Simulation summary

Task: estimate the r²SCAN result for BaIrAl2 (R-3m).
Answer: single-crystal elastic constant C11 177 GPa, single-crystal elastic constant C12 50.7 GPa, single-crystal elastic constant C13 21.8 GPa, single-crystal elastic constant C33 110 GPa, single-crystal elastic constant C44 15.8 GPa and single-crystal elastic constant C14 12.0 GPa

Q: What does r²SCAN+rVV10 give for ordered SnSe0.8S0.2 (C2/m)?
A: The single-crystal elastic constant C46 is -18.5 GPa.